| Formula | Symmetry | System | Theory | Remark | Formation energy with Fermi level in mid gap [eV] |
|---|---|---|---|---|---|
| TaGaSrO5 | C2/c | hydrogen interstitial defect (H_i), at the chemical potential limit most favorable to the defect | r2SCAN with HSE06 band edges | - | 0.28 |
| aragonite calcium carbonate | Pnma | oxygen self-interstitial (O_i), at the chemical potential limit most favorable to the defect | r2SCAN with HSE06 band edges | - | 3.15 |
| ordered Cd0.2Zn0.8Se | I-4m2 | nitrogen dopant on a selenium site (N_Se), Wyckoff 4f, x = 0, y = 0.5, z = 0.65, most favourable chemical potentials for this defect | r2SCAN with HSE06 band edges | - | 2.08 |
| AlCdAgTe3 | Cm | cadmium antisite on the aluminum site (Cd_Al), at the chemical potential limit most favorable to the defect | r2SCAN+rVV10 with HSE06 band edges | further charges may be stable | -0.16 |
| CdCON2H4Cl2 | P-1 | sulfur dopant on a chlorine site (S_Cl), Wyckoff position 2i (0.19, 0.69, 0.99), chemical potentials set by the decomposition products | r2SCAN+rVV10 with HSE06 band edges | - | 0.83 |
| silicon(IV) sulfide (SiS2) | P2_1/c | aluminum dopant on a silicon site (Al_Si), at the chemical potential limit most favorable to the defect | r2SCAN+rVV10 with HSE06 band edges | further charges may be stable | 0.24 |
| ZnBe2Se3 | Cc | Al on Zn's site, in the growth that favours it most | r2SCAN with HSE06 band edges | - | 0.26 |
| ZnCd2Te2Se | Cmc2_1 | tellurium antisite on the selenium site (Te_Se), at the chemical potential limit most favorable to the defect | r2SCAN+rVV10 with HSE06 band edges | - | -0.07 |
| Be2SnGeP4 | I-4 | Ge vacancy, in the growth that favours it most | r2SCAN with HSE06 band edges | further charges may be stable | 1.84 |
| ZnHg2Te3 | Cc | zinc antisite on the mercury site (Zn_Hg), Wyckoff site 4a, (x, y, z) = (0.0, 0.26, 0.5), atomic chemical potentials minimizing the defect formation energy | r2SCAN+rVV10 with HSE06 band edges | - | 0.07 |
| Cu2P7 | C2/m | phosphorus vacancy (V_P), 8j position, fractional coordinates 0.02, 0.25, 0.58, at the defect's most favourable allowed chemical potentials | r2SCAN with HSE06 band edges | further charges may be stable | 1.35 |
| platinum(IV) fluoride (PtF4) | Fdd2 | hydrogen interstitial defect (H_i), at the chemical potential limit most favorable to the defect | r2SCAN with HSE06 band edges | - | 0.43 |
| ordered Mg0.5Cd0.5Te | R3m | cadmium antisite on the magnesium site (Cd_Mg), at the chemical potential limit most favorable to the defect | r2SCAN+rVV10 with HSE06 band edges | - | -0.01 |
| Ba3P2Se8 | P2_1/c | lanthanum dopant on a barium site (La_Ba), Wyckoff 4e, fractional coordinates (0.25, 0.07, 0.47), defect formation energy minimized over allowed chemical potentials | r2SCAN+rVV10 with HSE06 band edges | further charges may be stable | 0.97 |
| zinc pyroarsenate (Zn2As2O7) | C2/c | lithium dopant on a zinc site (Li_Zn), 8f (0.18, 0.31, 0.71), growth conditions giving the lowest defect formation energy | r2SCAN with HSE06 band edges | further charges may be stable | 1.07 |
| ordered Cd0.5Zn0.5S | P-4m2 | zinc vacancy (V_Zn), at the chemical potential limit most favorable to the defect | r2SCAN with HSE06 band edges | further charges may be stable | 1.80 |
| CdNaAs | Pnma | magnesium dopant on a sodium site (Mg_Na), at the chemical potential limit most favorable to the defect | r2SCAN with HSE06 band edges | - | 0.37 |
| SnZnSbAs | Cc | arsenic vacancy (V_As), at the chemical potential limit most favorable to the defect | r2SCAN+rVV10 with HSE06 band edges | - | 1.22 |
| rock salt yttrium(III) nitride | Fm-3m | lithium interstitial defect (Li_i), at the chemical potential limit most favorable to the defect | r2SCAN with HSE06 band edges | - | 1.42 |
| calcium metaphosphate (CaP2O6) | Cc | fluorine dopant on an oxygen site (F_O), Wyckoff site 4a, (x, y, z) = (0.16, 0.22, 0.65), atomic chemical potentials minimizing the defect formation energy | r2SCAN with HSE06 band edges | - | 1.16 |
| ordered Mg0.5Zn0.5Te | I-42d | samarium dopant on a zinc site (Sm_Zn), at the chemical potential limit most favorable to the defect | r2SCAN+rVV10 with HSE06 band edges | further charges may be stable | 1.57 |
| Sn2ZnBeAs4 | I-4 | aluminum dopant on a tin site (Al_Sn), Wyckoff 2d, x = 0, y = 0.5, z = 0.75, most favourable chemical potentials for this defect | r2SCAN with HSE06 band edges | - | -0.11 |
| barium copper tin sulfide (BaCu2SnS4) | P3_121 | aluminum dopant on a tin site (Al_Sn), at the chemical potential limit most favorable to the defect | r2SCAN with HSE06 band edges | - | 0.12 |
| TmCaLiF6 | P4_2nm | fluorine vacancy (V_F), 4c site (0.2, 0.2, 0.51), most favorable growth conditions for this defect | r2SCAN with HSE06 band edges | further charges may be stable | -2.02 |
| SnIn2MgAs4 | I-42m | hydrogen interstitial defect (H_i), at the chemical potential limit most favorable to the defect | r2SCAN+rVV10 with HSE06 band edges | - | 1.42 |
| BiInS3 | P21/m | Sn on In's site, in the growth that favours it most | r2SCAN+rVV10 with HSE06 band edges | further charges may be stable | -0.07 |
| AgCuGeSe3 | Cc | Ag vacancy, in the growth that favours it most | r2SCAN with HSE06 band edges | - | 0.54 |
| rock salt strontium monosulfide | - | lithium interstitial defect (Li_i), at the chemical potential limit most favorable to the defect | r2SCAN+rVV10 with HSE06 band edges | - | -0.38 |
| Ag2In2Se3S | C2 | F on Se's site, site 2a at 0 0.76 0, in the growth that favours it most | r2SCAN+rVV10 with HSE06 band edges | - | 1.08 |
| P-phase copper(I) tetrathiomolybdate | - | copper vacancy (V_Cu), at the chemical potential limit most favorable to the defect | r2SCAN+rVV10 with HSE06 band edges | further charges may be stable | 0.98 |
| GaLaSr2O5 | Fmmm | fluorine dopant on an oxygen site (F_O), Wyckoff 8e, fractional coordinates (0.25, 0.25, 0), defect formation energy minimized over allowed chemical potentials | r2SCAN with HSE06 band edges | further charges may be stable | -0.12 |
| beta-trisilicon tetranitride | - | platinum interstitial defect (Pt_i), at the chemical potential limit most favorable to the defect | r2SCAN with HSE06 band edges | further charges may be stable | 4.88 |